According to DFT-r2SCAN, Sm3Co3Ga in Cmcm has a cell volume (Z = 4) of 562.5 Å³. According to DFT-r2SCAN, Hf2Ti2P in P-3m1 has a cell volume (Z = 1) of 95.85 Å³. At the AM05 level, Bi4P4TeS5 in P2/m, no. 10 shows a cell volume (14 atoms) of 347.9 Å³. At the r2SCAN+rVV10 level, the lithium scandium indium bromide Li2ScInBr6 in C2/m, no. 12 shows a cell volume (40 atoms) of 1061 Å³ and a volume per atom of 26.52 Å³. According to MACE-MPA-0 (machine-learned potential), the calcium silver gallium nitride Ca2AgGaN in P2_1/m, no. 11 has a cell volume (10 atoms) of 201.3 Å³. At the PET-OMAD-S (machine-learned potential) level, Mo in Im-3m shows a cell volume of 30.66 Å³ and a number of atoms in the cell of 2. At the PET-OMat-S (machine-learned potential) level, the scandium lutetium tantalum oxide ScLuTa2O8 in P2, no. 3 shows a cell volume (Z = 1) of 147.6 Å³. According to DFT-PBE, NiAl5 intermetallic in C2/m, no. 12 has a cell volume (12 atoms) of 179.7 Å³. At the r2SCAN+rVV10 level, the mercury beryllium oxide HgBe3O4 in I-42m, no. 121 shows a cell volume of 142.6 Å³, a number of atoms in the cell of 16 and a volume per atom of 8.910 Å³. According to DFT-PBEsol, C15 SmRh2 has a cell volume (24 atoms) of 421.7 Å³. According to vdW-DF3-opt2, Ti4WCo3 intermetallic in P4/mmm, no. 123 has a cell volume of 108.4 Å³ and a number of formula units Z of 1. At the r2SCANh level, haydeeite (Cu3Mg(OH)6Cl2) shows a cell volume (18 atoms) of 193.7 Å³. At the DFT-PBEsol level, Ti2Cd intermetallic in C2/m, no. 12 shows a cell volume of 105.6 Å³ and a number of formula units Z of 2. At the MACE-MPA-0 (machine-learned potential) level, Mn3Fe4Co in P2/m shows a cell volume (8 atoms) of 91.25 Å³. At the PET-MAD-S 1.6 (machine-learned potential) level, the lithium silver copper phosphide Li4AgCuP2 in R3m, no. 160 shows a cell volume (hexagonal axes, 24 atoms) of 313.9 Å³ and a volume per atom of 13.08 Å³. At the DFT-r2SCAN level, Mg5Fe3H20 in I-4 shows a cell volume of 393.1 Å³, a number of formula units Z of 2 and a volume per atom of 7.020 Å³. At the PET-MAD-S 1.6+D3(BJ) (machine-learned potential) level, the lanthanum uranium oxide La6UO12 in R-3, no. 148 shows a cell volume (hexagonal axes, 57 atoms) of 930.5 Å³ and a volume per atom of 16.32 Å³. According to r2SCAN+D3(BJ), MoSTe in R3m, no. 160 has a cell volume (hexagonal axes) of 189.7 Å³, a number of formula units Z of 3 and a volume per atom of 21.08 Å³. According to r2SCAN+rVV10, SiAs2 in P3m1 has a cell volume of 534.5 Å³ and a number of atoms in the cell of 24. At the r2SCAN+rVV10 level, the barium titanium manganese oxide Ba2TiMnO6 in Fm-3m, no. 225 (remark: not the ground state) shows a cell volume of 486.1 Å³ and a number of formula units Z of 4. At the r2SCAN+rVV10 level, the magnesium aluminum chromium sulfide MgAlCrS4 in Pnma, no. 62 shows a cell volume of 530.9 Å³ and a number of formula units Z of 4. According to DFT-r2SCAN, SrCaZn2Te2O10 in C2 has a cell volume of 423.8 Å³ and a number of atoms in the cell of 32. At the PET-OMat-S+D3(BJ) (machine-learned potential) level, CuAu-ordered Ga0.5Al0.5N shows a cell volume (4 atoms) of 43.84 Å³. According to r2SCAN+rVV10, SrAu2SiSe4 in I222, no. 23 has a cell volume (Z = 2) of 414.4 Å³ and a volume per atom of 25.90 Å³.